HSE06 + SOC gives holes in Ti2SnO6 in P-31m a S at carrier concentration 1e+18 cm⁻³ and T = 300 K of 646 uV/K, a S at carrier concentration 1e+19 cm⁻³ and T = 300 K of 448 uV/K, a S at carrier concentration 1e+20 cm⁻³ and T = 300 K of 250 uV/K and a S at carrier concentration 1e+21 cm⁻³ and T = 300 K of 80 uV/K.

DFT-HSE06 gives Hf8Cr in I4/mmm, #139 (remark: doubtful: it includes the strain energy of another functional's geometry) a formation enthalpy of 0.39 eV atom⁻¹.

PET-MAD-S 1.6 (machine-learned potential) predicts that Sc5Ru in C2/m, #12 has a lowest q = 0 optical phonon frequency ν_opt (minus sign if imaginary) of 99.58 1/cm.

r²SCAN+rVV10 gives CaInBr3(021) surface in Cmcm, #63 an E_surf of 0.26 J/m².

TM predicts that a neutral Te-on-Cl antisite in SbTeCl in P3m1 (27-atom cell, from the pure elements) (remark: doubtful: it includes the strain energy of another functional's geometry) has a formation energy E_f of 1.58 eV.

DFT-r2SCAN gives Ti4VIr3 in Pmmm, #47 an ε_2 at 0.5 eV excluding the intraband (Drude) term of 59, an ε_2 at 0.75 eV excluding the intraband (Drude) term of 47, an ε_2 at 1 eV excluding the intraband (Drude) term of 43, an ε_2 at 1.25 eV excluding the intraband (Drude) term of 39, an ε_2 at 1.5 eV excluding the intraband (Drude) term of 38 and an ε_2 at 2 eV excluding the intraband (Drude) term of 33.

DFT-r2SCAN predicts that BiRhS in P2_13, #198 (evaluated at temperature T = 600 K) has a cutoff frequency for 50% of the phonon heat transport of 48 1/cm and a cutoff frequency for 90% of the phonon heat transport of 67 1/cm.

DFT-HSE06 gives Li4SrBi2 in R-3m, #166 a calculated electronic band gap of 0.96 eV.